{"compound": "monoclinic C₁₈H₂₂N₂O₆", "space_group": "C2", "method": "r²SCAN+rVV10", "CBM effective mass [mₑ]": 24.00}
{"compound": "rhombohedral CdZn₅Se₃S₃", "space_group": "R3", "system": "superlattice with 1/1 periodicity", "method": "PBEsol", "CBM effective mass [mₑ]": 0.13}
{"compound": "rhombohedral CsWCl₆ (cesium tungsten chloride)", "space_group": "R3̄", "method": "r²SCAN+U+rVV10", "CBM effective mass [mₑ]": 15.00}
{"compound": "monoclinic Y₂Se₃ (yttrium selenide)", "space_group": "P2₁/m", "method": "PBEsol", "remark": "doubtful", "CBM effective mass [mₑ]": 0.48}
{"compound": "rhombohedral Ag₂TiCl₆ (silver titanium chloride)", "space_group": "R3̄", "method": "vdW-DF3-opt1", "remark": "doubtful", "CBM effective mass [mₑ]": 1.70}
{"compound": "monoclinic ordered BaIn₀.₅Ga₀.₅Bi", "space_group": "Pm", "method": "PBEsol", "CBM effective mass [mₑ]": 0.52}
{"compound": "orthorhombic CeV₂O₆(IO₃)", "space_group": "Pbcm", "method": "r2SCAN", "CBM effective mass [mₑ]": 22.00}
{"compound": "tetragonal ZnAl₂SnN₄ (zinc aluminum tin nitride)", "space_group": "I4̄", "method": "HSE06", "CBM effective mass [mₑ]": 0.24}
{"compound": "monoclinic Rb₃SmEr₂S₆ (rubidium samarium erbium sulfide)", "space_group": "C2/m", "method": "r²SCAN+rVV10", "CBM effective mass [mₑ]": 0.54}
{"compound": "SiSbTe3", "space_group": "R-3", "method": "r²SCAN+rVV10", "CBM effective mass [mₑ]": 0.14}
{"compound": "monoclinic MgCdHgTe₃ (magnesium cadmium mercury telluride)", "space_group": "Cm", "method": "LDA", "CBM effective mass [mₑ]": 0.06}
{"compound": "orthorhombic SbPS₄", "space_group": "C222₁", "method": "r²SCAN+rVV10", "CBM effective mass [mₑ]": 0.69}
{"compound": "rhombohedral Pa₂PoO₇", "space_group": "R3̄m", "method": "r2SCAN", "CBM effective mass [mₑ]": 11.00}
{"compound": "Tl2CoCl2F2", "space_group": "C2/m", "method": "r²SCAN+U+rVV10", "CBM effective mass [mₑ]": 12.00}
{"compound": "rhombohedral SiBiSe₃", "space_group": "R3̄", "method": "PBEsol+D3", "CBM effective mass [mₑ]": 0.16}
{"compound": "trigonal Bi₂Sn₂Te₂S₃", "space_group": "P3̄m1", "method": "r²SCAN+rVV10", "CBM effective mass [mₑ]": 0.15}